First-principles data

Task: estimate the AM05+SOC result for monoclinic ZrVS4 in P2/m (remark: another spin order may be lower).
Answer: magnetic moment 1.01 μB per formula unit